Calculated properties

We ran r2SCAN+rVV10 on C10H12N2O5 (space group #4) and found that its electron effective mass is 6.20 m0.

We ran r2SCAN+rVV10 on AcSbS3 (space group #11) and found that its electron effective mass is 0.40 m0.